We ran r2SCAN+rVV10 on RbKTlCl3 [P21/m] and found that its effective hole mass along a direction 6° from the a axis is 1.6 m_0, its effective mass of holes in the b direction is 5.2 m_0 and its hole effective mass at 6° from the normal to the ab plane is 12 m_0. When YMgRu3Zn [R3m] is calculated with DFT (r2SCAN), the B0 is 141 GPa.